First-principles data

ordered Ge0.25Si0.75O2 (Cmmm), substitutional Ag on the Si site (site 2 of 2), substituted fraction x = 1/6 by GGA-PBE -> ΔE_sub 10.23 eV
potassium sodium titanium fluoride KNaTiF6 (F-43m), substitutional Ba on the K site, substituted fraction x = 1/4 by PET-OMat-S (machine-learned potential) -> ΔE_sub -1.73 eV